DFT results

## Fe5CoAl6 (P2/m)
DFT-r2SCAN results
minimum Co–Al interatomic distance: 2.47 angstrom
minimum Fe–Fe interatomic distance: 2.47 angstrom
minimum Fe–Al interatomic distance: 2.49 angstrom

## MgAs<sub>2</sub> (Pna2<sub>1</sub>)
DFT-r2SCAN results
formation enthalpy: -0.39 eV per atom

## amorphous Al<sub>0.72</sub>Ti<sub>0.15</sub>Te<sub>0.13</sub>O<sub>1.64</sub>
r2SCAN+rVV10 results
remark: a learned potential made the glass; this method failed its lab check; its conductivities tend to be low
100 K thermal conductivity by the Allen-Feldman (AF) method: 0.453 W m⁻¹ K⁻¹
150 K thermal conductivity by the Allen-Feldman (AF) method: 0.702 W m⁻¹ K⁻¹
200 K thermal conductivity by the Allen-Feldman (AF) method: 0.894 W m⁻¹ K⁻¹
250 K thermal conductivity by the Allen-Feldman (AF) method: 1.04 W m⁻¹ K⁻¹
400 K thermal conductivity by the Allen-Feldman (AF) method: 1.28 W m⁻¹ K⁻¹
500 K thermal conductivity by the Allen-Feldman (AF) method: 1.35 W m⁻¹ K⁻¹

## AlTa2O6 (P42/mnm)
DFT-r2SCAN results
first-order pressure coefficient of the electronic gap: -1.7 meV/GPa
calculated volume deformation potential of the band gap a<sub>V</sub>: 0.44 eV
calculated a<sub>V</sub> (lowest direct gap): 0.27 eV
d ln M/d ln V: 0.17
bulk modulus: 258 GPa

## sodium stannate (C2/c)
SevenNet-l3i5 (machine-learned potential) results
average volume per atom: 15.2 Å³ per atom

## Na<sub>2</sub>UNbO<sub>6</sub> (P4mm)
r2SCAN+U shifted to the HSE06 gap results
long-wavelength refractive index: 2.00
clamped-ion dielectric permittivity ε(∞): 4.00
refractive index at 589 nm: 2.05
optical anisotropy Δn in the long-wavelength limit: 0.004
Δn at 589 nm: 0.008
Abbe's number: 26

## GeGaSbS (P3m1)
rVV10 results
max. Γ phonon freq. (computed cell): 269.6 cm-1

## Ti<sub>7</sub>As<sub>2</sub>S<sub>2</sub> (Imm2)
DFT-r2SCAN results
stiffness matrix element C<sub>11</sub>: 236 GPa
stiffness matrix element C<sub>12</sub>: 114 GPa
stiffness matrix element C<sub>13</sub>: 102 GPa
stiffness matrix element C<sub>22</sub>: 233 GPa
stiffness matrix element C<sub>23</sub>: 89.9 GPa
stiffness matrix element C<sub>33</sub>: 266 GPa

## YAg<sub>2</sub>Al(110) (Fm-3m), 11.9 Å thick film
LDA (VWN) results
remark: doubtful: it includes the strain energy of another functional's geometry
surface energy per unit area: 1.35 J/m²

## Sc<sub>4</sub>Co (I4/m), under biaxial strain of +1% in the (100) plane, other dimensions fixed
DFT-r2SCAN results
minimum optical phonon frequency ω<sub>min</sub> at the Γ point (imaginary modes negative): 91.32 cm-1

## LuPtAl (Pnma)
r2SCAN+SOC results
D(E) averaged from about 0.4 eV below to about 0.4 eV above E<sub>F</sub>: 0.422 states/eV per atom

## CuTaWO7 (P1)
r2SCAN+rVV10 results
mass per unit volume: 7.59 g/cc
energy relative to competing phases: 34 meV/atom
cohesive energy (E<sub>coh</sub>): 6.25 eV per atom

## amorphous As<sub>48</sub>Sb<sub>14</sub>Se<sub>38</sub>
r2SCAN+rVV10 results
remark: a learned potential made the glass; this method failed its lab check; its conductivities tend to be low
100 K thermal conductivity by the Allen-Feldman (AF) method: 0.132 W m⁻¹ K⁻¹
150 K thermal conductivity by the Allen-Feldman (AF) method: 0.140 W m⁻¹ K⁻¹
200 K thermal conductivity by the Allen-Feldman (AF) method: 0.143 W m⁻¹ K⁻¹
250 K thermal conductivity by the Allen-Feldman (AF) method: 0.144 W m⁻¹ K⁻¹
400 K thermal conductivity by the Allen-Feldman (AF) method: 0.146 W m⁻¹ K⁻¹
500 K thermal conductivity by the Allen-Feldman (AF) method: 0.147 W m⁻¹ K⁻¹

## Sr<sub>2</sub>Mg<sub>3</sub>Zn<sub>6</sub> (Cmmm)
DFT-r2SCAN results
average volume per atom: 23.6 Å³ per atom

## mercury sulfide (Pmmn), at the lattice parameters of HgSe
r2SCAN0 results
calculated direct gap E<sub>g</sub>,dir: 1.484 eV
expt.: unstrained HgS (P3121): band gap 2.1 eV (red form)

## Ba<sub>2</sub>Ir<sub>3</sub>O<sub>9</sub>(111) (I23)
DFT-r2SCAN results
surface energy per unit area: 1.10 J/m²

## LaMgGa<sub>2</sub>Al<sub>2</sub> (P-3m1)
DFT-r2SCAN results
formation enthalpy: -0.43 eV per atom

## bixbyite indium oxide, Zr<sub>In</sub> defect, 24d site (0.28, 0, 0.25), growth conditions most favorable to the defect
r2SCAN with HSE06 band edges results
remark: further charges may be stable; Its formation energy is below zero at every Fermi level, so either the crystal takes up this defect in bulk, or a competing phase that would limit it isn't listed
E<sub>f</sub>(q = +1, E<sub>F</sub> = E<sub>VBM</sub>): -2.82 eV
E<sub>f</sub>(q = 0, E<sub>F</sub> = E<sub>VBM</sub>): -0.25 eV

## BaPbIn2I6 (R3)
r2SCAN+rVV10 results
mean Bader charge on barium atoms: 1.51 e
mean Bader charge on lead atoms: 1.05 e
mean Bader charge on indium atoms: 0.65 e
mean Bader charge on iodine atoms: -0.64 e

## perovskite SrRhO<sub>3</sub> (Pnma)
DFT-r2SCAN results
calculated energy band gap: 0.00 eV

## AlSnTe<sub>3</sub> (P-31m), at the lattice parameters of AlGeTe<sub>3</sub>
r2SCAN+rVV10 results
minimum optical phonon frequency ω<sub>min</sub> at the Γ point (imaginary modes negative): 21.89 cm-1

## NaAu(SO<sub>4</sub>)<sub>2</sub> (P2<sub>1</sub>/c), holes in the valence band
HSE06 + SOC results
remark: The holes are so heavy that they may hop rather than move in bands, which the calculation assumes
peak τ-scaled power factor σS²/τ at 300 K: 8.6 ×10¹⁰ W/(m K² s)
peak τ-scaled power factor σS²/τ at 600 K: 9.4 ×10¹⁰ W/(m K² s)
peak τ-scaled power factor σS²/τ at 900 K: 10 ×10¹⁰ W/(m K² s)

## SrIn2N2 (R-3m)
DFT-r2SCAN results
average volume per atom: 17.6 Å³ per atom

## La<sub>2</sub>ZnO<sub>2</sub> (I4/mmm)
DFT-r2SCAN results
5d-projected electron count per La site in the occupied bands: 1.5
barycentre of the filled part of the La 5d band referenced to the Fermi energy: -3.98 eV
4f-projected electron count per La site in the occupied bands: 0.2
barycentre of the filled part of the La 4f band referenced to the Fermi energy: -3.72 eV
3d-projected electron count per Zn site in the occupied bands: 10
barycentre of the filled part of the Zn 3d band referenced to the Fermi energy: -7.51 eV